crystal	space group	system	theory	remark	energy relative to the R3 order [meV/atom]
rhombohedral FeSnPb2O6	R-3	R-3 order with 100% unlike pairs	PET-OMat-S (machine-learned potential)	doubtful: it includes the strain energy of another functional's geometry	-0.278